DFT results

Task: estimate the DFT (PBEsol) result for BeCdHgZnS4 (Pm).
Answer: unit cell volume (Z = 1) 163.2 Å³

Q: What does HSE06 hybrid DFT give for AgZnIn2 (R-3m)?
A: The unit cell volume (hexagonal axes) is 251.3 Å³ and the number of atoms in the cell is 12.

Task: estimate the r2SCAN meta-GGA result for TaRe2Si (Fm-3m).
Answer: unit cell volume 235.5 Å³ and number of atoms in the cell 16

Q: What does PET-MAD-S 1.6 (machine-learned potential) give for trisodium vanadate (I-42m)?
A: The unit cell volume is 235.2 Å³, the number of atoms in the cell is 16 and the volume per atom is 14.70 Å³.